formula	space group	case	functional	lowest optical phonon frequency at Γ (imaginary shown as negative) [cm^-1]
Pt7Ni2	P-31m	+2.4% biaxial strain parallel to (11-20)	MEAM (force field)	66.16